{"compound": "ordered PbSe0.375S0.125Te0.5", "space_group": "I4/mmm, no. 139", "method": "PET-MAD-S 1.6 (machine-learned potential)", "volume of the conventional unit cell (32 atoms) [Å³]": 1031, "volume per atom [Å³]": 32.22}
{"compound": "Ru2NbZr", "space_group": "P4/mmm, no. 123", "method": "LDA", "volume of the conventional unit cell (Z = 1) [Å³]": 63.70}
{"compound": "Ag2Th5Sb", "space_group": "I4/mcm, no. 140", "method": "r2SCAN+rVV10", "unit cell volume (Z = 4) [Å³]": 908.8, "volume per atom [Å³]": 28.40}
{"compound": "MoGeSi", "space_group": "I4mm, no. 107", "method": "PBE", "conventional cell volume (Z = 2) [Å³]": 86.78}